DFT results

We ran DFT (r2SCAN) on VRh2Cu [Pmmn, #59] and found that its unscreened Drude plasma energy is 3.26 eV, its unscreened plasma energy (minimum over polarisation directions) is 2.96 eV, its lowest-energy plasmon is 9.23 eV, its solar absorptance at zero transmittance is 34 %, its visible light transmittance of a 10 nm film is 8 % and its width of the photon-energy range with hyperbolic dispersion is 0.00 eV.
We ran DFT (r2SCAN) on YNiAuSi2 [I-4m2, #119] and found that its unscreened Drude plasma energy is 5.06 eV, its unscreened plasma energy (minimum over polarisation directions) is 4.57 eV, its lowest-energy plasmon is 16.04 eV, its solar absorptance at zero transmittance is 46 %, its visible light transmittance of a 10 nm film is 34 % and its width of the photon-energy range with hyperbolic dispersion is 0.00 eV.
We ran DFT (r2SCAN) on Nb2NiP [P2_1/m, #11] and found that its unscreened Drude plasma energy is 3.37 eV, its unscreened plasma energy (minimum over polarisation directions) is 2.80 eV, its lowest-energy plasmon is 20.33 eV, its solar absorptance at zero transmittance is 45 %, its visible light transmittance of a 10 nm film is 20 % and its width of the photon-energy range with hyperbolic dispersion is 0.00 eV.
When Zr3TaRu4 [Pmmm, #47] is calculated with DFT (r2SCAN), the unscreened Drude plasma energy is 4.56 eV, the unscreened plasma energy (minimum over polarisation directions) is 4.00 eV, the lowest-energy plasmon is 12.52 eV, the solar absorptance at zero transmittance is 44 %, the visible light transmittance of a 10 nm film is 20 % and the width of the photon-energy range with hyperbolic dispersion is 0.00 eV.